DFT results

When nitrogen incorporated on the selenium sublattice in AgInSeS [Cc, #9] is calculated with r2SCAN+rVV10 with HSE06 band edges, the PL band width W(300 K) for electron capture by the 0 state is 0.22 eV.
When manganese incorporated on the aluminum sublattice in ordered AlSb0.25As0.75 [P-43m, #215] is calculated with r2SCAN+rVV10 with HSE06 band edges, the PL band width W(300 K) for electron capture by the 0 state is 0.23 eV.